Simulation summary

ZrMoMn in #74 by DFT-r2SCAN → magnetic moment per formula unit 0.00 μB
cubic chromium nitride by DFT-r2SCAN → net magnetic moment per formula unit 0.00 μB
NaZnBi₆ in #166 by DFT-r2SCAN → magnetic moment 0.00 μB/formula unit
ammonium hydride (NH₄H) in #216 by DFT-r2SCAN → total magnetic moment per formula unit 0.00 μB
Cd₂BeO₃ in #193 by DFT-r2SCAN → net moment per formula unit 0.00 μB
antiperovskite Fe₃NiN by DFT-PBEsol → total spin moment per formula unit 7.62 μB
BaBi₂O₆ in #162 by DFT-HSE06 → net moment 0.00 μB per formula unit
LaNiAs in #109 by DFT-r2SCAN → magnetic moment 0.00 μB/formula unit
Fe2P in P4/nmm by DFT-PBE (remark: another spin order may be lower) → magnetic moment per formula unit 2.75 μB
KI₃O₈ in #113 by DFT-r2SCAN → magnetic moment 0.00 μB/formula unit
Li₉Y in #166 by DFT-r2SCAN → total magnetic moment 0.00 μB/formula unit
AgMg₆GaSe₈ in #111 by DFT-r2SCAN → total spin moment per formula unit 0.00 μB
ScNbSe₄ in #13 by r2SCAN+rVV10 → net magnetic moment per formula unit 0.00 μB
PuWB₄ in #55 by DFT-r2SCAN → magnetic moment 0.00 μB per formula unit
Sr₂TiMnSe₆ in #225 by revPBE (remark: another spin order may be lower) → total magnetic moment 3.60 μB per formula unit
MgSn₂Sb₃ in #71 by DFT-r2SCAN → total spin moment 0.00 μB per formula unit